[r²SCAN and PBEsol+U] breathing pyrochlore CuInCr4S8: strongest IR peak position = 326 cm-1, intensity of the strongest infrared line = 2223 km/mol, infrared intensity sum = 3328 km/mol, highest polar longitudinal optical phonon frequency = 391 cm-1
[HSE06 hybrid DFT] O4 Pt1 Ti1 (I41md, No. 109): theoretical band gap = 2.33 eV
[r²SCAN+rVV10] Ge1 I6 Pb1 Rb2 (Fm-3m, No. 225): mean Bader basin volume V_Bader of Rb = 36.0 Å³, mean Bader basin volume V_Bader of Pb = 25.1 Å³, mean Bader basin volume V_Bader of Ge = 18.2 Å³, mean Bader basin volume V_Bader of I = 53.9 Å³
[r²SCAN+rVV10] La1 Sr3 Te8 Y3 (R-3m, No. 166): electric field gradient V_zz at Sr = 0.93 ×10²¹ V/m², EFG asymmetry (Sr) = 0.26, Sr quadrupolar coupling constant C_Q (absolute value) = 6.85 MHz, highest Sr NQR frequency = 1.14 MHz, electric field gradient V_zz at La = 0.43 ×10²¹ V/m², EFG asymmetry (La) = 0.00
[MACE-MPA-0 (machine-learned potential)] Ga2 Ge1 Mn5 (I-4m2, No. 119), -2% (001) biaxial strain (remark: not the ground state): cell volume per atom = 12.9 Å^3/atom
[HSE06 + spin-orbit coupling] Al1 P1 Pt5 (P4/mmm, No. 123), n-type conduction: S at carrier concentration 1e+18 cm⁻³ and T = 900 K = 1 μV/K, S at carrier concentration 1e+19 cm⁻³ and T = 900 K = 1 μV/K, S at carrier concentration 1e+20 cm⁻³ and T = 900 K = 0 μV/K, S at carrier concentration 1e+21 cm⁻³ and T = 900 K = -11 μV/K
[r2SCAN meta-GGA] Ag4 Ba5 Zn1 (P4/mmm, No. 123): cell volume per atom = 34.0 Å^3/atom
[r²SCAN+U] O8 Sn1 V3 (P1, No. 1): maximum local magnetic moment = 0.85 Bohr magnetons, μ_0M = 0.28 T, ferromagnetic stabilization energy relative to the lowest competing magnetic order = 5 meV per magnetic atom
[MACE-MPA-0+D3(BJ) (machine-learned potential)] Br2 Se2 Zr1 (C2/m, No. 12), -1.2% (001) biaxial strain: lowest zone-centre optic mode frequency (negative when imaginary) = 57.34 cm-1
[r2SCAN meta-GGA] RbHg2F5 (Cmcm): theoretical lowest direct bandgap including spin-orbit interaction = 1.84 eV
[r²SCAN+rVV10] Cl3 La1 N1 (P-1, No. 2): number of electrons in occupied 3p states per Cl atom = 5.4, occupied Cl 3p band center relative to the valence band maximum = -1.11 eV
[Boltzmann equation in r²SCAN, with Ag's mass set to 23] Ag1 Cd2 O12 Sr2 V3 (I41/acd, No. 142), temperature: 300, mass of: Ag, mass: 23.0: relative coherence contribution to the lattice thermal conductivity at 300 K (BTE, r2SCAN, one element's mass changed) = 49.00 %, relative weight of four-phonon processes in the scattering of heat-conducting phonons at 300 K after changing the mass of one atomic species (r2SCAN Boltzmann transport) = 19.0 %, phonon mean free path at 50% cumulative lattice thermal conductivity at 300 K (BTE, r2SCAN, one element's mass changed) = 10.8 nm, r2SCAN phonon thermal conductivity in the a direction at 300 K from Boltzmann transport theory with one element's mass artificially altered = 1.27 W/(m·K), κ_l,b (300 K, BTE, r2SCAN, mass substitution on one element) = 1.27 W/(m·K), κ_L along c at 300 K (r2SCAN BTE, mass of one atomic species changed) = 1.39 W/(m·K)
[r2SCAN meta-GGA] SnV3S6 (P63/mcm): shear modulus = 39.9 GPa, modulus of elasticity = 95.9 GPa, Poisson ratio = 0.20, theoretical density = 3.90 g/cm^3, modulus of hydrostatic compression = 52.5 GPa, universal anisotropy = 0.48
[r2SCAN meta-GGA] Ag1 Au1 Cu1 Pt1 (P4mm, No. 99): real part of the dielectric function at 633 nm = -11, imaginary part of the dielectric function at 633 nm = 17
[r²SCAN+rVV10] Pa1 Rb3 S8 U3 (R-3m, No. 166): formation enthalpy = -1.78 eV atom⁻¹
[r2SCAN meta-GGA] As2 Hf1 Rh7 (I4/mmm, No. 139): ρλ product along the least favorable axis = 27.0 ×10⁻¹⁶ Ω m²